DFT results

Q: What does r²SCAN+D3(BJ) give for Be₄IBr₆Cl in Pm (1/1 superlattice)?
A: The crystallographic density Dx is 3.458 g/cm^3, the average distance from each atom to its closest neighbor is 2.168 Å, the lattice parameter a is 5.591 Å, the b-axis lattice constant is 5.537 Å, the unit-cell edge length c is 10.51 Å and the lattice parameter β (conventional cell) is 90.16 deg.

Task: estimate the DFT (r2SCAN) result for intermetallic PtAu in R3̄m.
Answer: crystallographic density Dx 19.96 g/cm^3, decomposition energy (negative if stable) 24 meV per atom, E_coh per atom 4.53 eV/atom and N(EF) 0.47 per eV per atom

Q: What does DFT (r2SCAN) give for barium germanide (Ba₂Ge) in Pnma?
A: The crystallographic density Dx is 4.92 g/cm^3, the decomposition energy (negative if stable) is -67 meV per atom and the E_coh per atom is 3.29 eV/atom.

Q: What does DFT (r2SCAN) give for hafnium zirconium lead carbide (Hf₃Zr₂Pb₂C₄) in R3̄m?
A: The crystallographic density Dx is 10.83 g/cm^3, the decomposition energy (negative if stable) is 47 meV per atom, the E_coh per atom is 6.89 eV/atom and the N(EF) is 0.27 per eV per atom.

Q: What does DFT (r2SCAN) give for rock-salt TbN?
A: The crystallographic density Dx is 9.59 g/cm^3 and the decomposition energy (negative if stable) is -324 meV per atom.
In the lab, it shows a density of 9.55 g/cm³ (cubic, 298 K).

Q: What does DFT (PBE) give for EuSi₂O₅ in C2/c?
A: The crystallographic density Dx is 5.44 g/cm^3, the decomposition energy (negative if stable) is 152 meV per atom, the E_coh per atom is 6.06 eV/atom and the N(EF) is 0.07 per eV per atom.

Task: estimate the r²SCAN+D4 result for Ge₂HS₄Cl in P1.
Answer: crystallographic density Dx 2.48 g/cm^3 and decomposition energy (negative if stable) 23 meV per atom

Q: What does DFT (r2SCAN) give for zirconium tungsten nickel silicide (Zr₂WNiSi₂) in P6̄2m?
A: The crystallographic density Dx is 8.30 g/cm^3, the decomposition energy (negative if stable) is 123 meV per atom, the E_coh per atom is 6.24 eV/atom and the N(EF) is 0.22 per eV per atom.